Compound & Space group & Method & B$_0$ [GPa] \\
\hline
BaSeS3 & P21/m & r²SCAN+rVV10 & 28 \\
Ti$_2$CuIn & #139 & DFT (r2SCAN) & 117 \\
Bi$_3$Ga$_5$O$_{12}$ & #230 & DFT (r2SCAN) & 163 \\
Tl$_2$HfCl$_4$IBr & #8 & DFT (PBEsol) & 13 \\